With r2SCAN, we obtain for LaRuAl₅ (space group #123) a conventional cell volume of 136.4 Å³, a number of atoms in the cell of 7 and a volume per atom of 19.48 Å³. With r2SCAN, we obtain for double perovskite Ca₂ScNbO₆ a unit cell volume (20 atoms) of 243.6 Å³. With HSE06, we obtain for FeAu₇ (space group #139) a unit-cell volume of 277.2 Å³ and a number of atoms in the cell of 16. Calculations on TiV₂MoSi₈ (space group #25) with PBE yield a unit cell volume (12 atoms) of 165.1 Å³ and a volume per atom of 13.76 Å³.